{"compound": "orthorhombic La4RhAu3", "space_group": "Pmm2", "method": "r²SCAN", "ρλ along the worst axis [×10⁻¹⁶ Ω m²]": 28.9}
{"compound": "monoclinic Sc6C2AsS3", "space_group": "C2/m", "method": "r²SCAN", "ρλ along the worst axis [×10⁻¹⁶ Ω m²]": 40.7}
{"compound": "orthorhombic Ni14IrSn", "space_group": "Amm2", "method": "r²SCAN", "ρλ along the worst axis [×10⁻¹⁶ Ω m²]": 12.5, "spin polarization of the current [%]": 50}
{"compound": "tetragonal Sc3Ag2Zn", "space_group": "P4/mmm", "method": "r²SCAN", "ρλ along the worst axis [×10⁻¹⁶ Ω m²]": 12.1}
{"compound": "orthorhombic Ba2GaGe", "space_group": "Amm2", "method": "r²SCAN", "ρλ along the worst axis [×10⁻¹⁶ Ω m²]": 183, "spin polarization of the current [%]": 10}
{"compound": "orthorhombic TaCrGe", "space_group": "Pnma", "method": "r²SCAN", "ρλ along the worst axis [×10⁻¹⁶ Ω m²]": 64.6}
{"compound": "monoclinic Mg3Cu4Zn2", "space_group": "C2/m", "method": "r²SCAN", "ρλ along the worst axis [×10⁻¹⁶ Ω m²]": 11.0}
{"compound": "monoclinic PdPtSe4", "space_group": "C2/m", "method": "r2SCAN+rVV10", "ρλ along the worst axis [×10⁻¹⁶ Ω m²]": 30.8}
{"compound": "orthorhombic CrRh3", "space_group": "Pmmn", "method": "r²SCAN", "ρλ along the worst axis [×10⁻¹⁶ Ω m²]": 18.3}
{"compound": "orthorhombic VPd5", "space_group": "Amm2", "method": "r²SCAN", "ρλ along the worst axis [×10⁻¹⁶ Ω m²]": 24.7}
{"compound": "hexagonal YScRu", "space_group": "P-62m", "method": "r²SCAN", "ρλ along the worst axis [×10⁻¹⁶ Ω m²]": 98.2}
{"compound": "tetragonal CoNi12Sb3", "space_group": "P4/mmm", "method": "r²SCAN", "ρλ along the worst axis [×10⁻¹⁶ Ω m²]": 24.7, "spin polarization of the current [%]": 41}